Simulation summary

Calculations on BaNiTeO6 in P312 with r2SCAN+U yield a magnetic moment of 0.00 μ_B/atom.
Calculations on MnScSe3 in C2/m with DFT-r2SCAN yield a magnetic moment of 0.00 μ_B/atom.
With DFT-r2SCAN, we obtain for Cu3V4Te8 in R3m a magnetic moment of 0.53 μ_B/atom.
Calculations on MnGeAs2 in I-42d with revTPSS (remark: in its own antiferromagnetic order) yield a magnetic moment of 0.00 μ_B/atom.
With DFT-r2SCAN, we obtain for HfZr2VN4 in C2 (spins ferromagnetic) a magnetic moment of 0.26 μ_B/atom.
Calculations on ScMnSi in P4/nmm with DFT-HSE06 yield a magnetic moment of 1.01 μ_B/atom.
Calculations on Eu3Dy2Si3 in Cmm2 with DFT-r2SCAN (remark: 4f moments left out; the magnetic order is undecided) yield a magnetic moment of 2.76 μ_B/atom.
With DFT-r2SCAN, we obtain for Tl2CuPdF6 in I4/mmm a magnetic moment of 0.00 μ_B/atom.
With DFT-HSE06, we obtain for calcium orthovanadate in P21/c a magnetic moment of 0.00 μ_B/atom.
With DFT-r2SCAN, we obtain for AuCrS2 in R-3m a magnetic moment of 0.00 μ_B/atom.
Calculations on FeCo4Pt6Rh in Pmm2 with DFT-PBEsol yield a magnetic moment of 1.05 μ_B/atom.
With v2-sregTM, we obtain for Co5Ni in Cmmm (+1.6% strain applied along the [100] axis) a magnetic moment of 1.55 μ_B/atom.
With PBE0, we obtain for dioptase (CuSiO3·H2O) (remark: in its own antiferromagnetic order) a magnetic moment of 0.00 μ_B/atom.
With DFT-r2SCAN, we obtain for Bi4FeS7 in C2/m a magnetic moment of 0.00 μ_B/atom.
Calculations on Zn3O2Te in Pm with r2SCAN+rVV10 yield a magnetic moment of 0.00 μ_B/atom.
Calculations on Na2CeInSe4 in P2/m with r2SCAN+rVV10 yield a magnetic moment of 0.12 μ_B/atom.